{"compound": "hexagonal BHf₂Te", "space_group": "#194", "method": "PBEsol", "ωln [meV]": 20.4, "London penetration depth λL in the clean limit [nm]": 56, "superconducting coherence length in the clean limit [nm]": 571, "electron–phonon coupling constant times mean square phonon energy [meV²]": 531}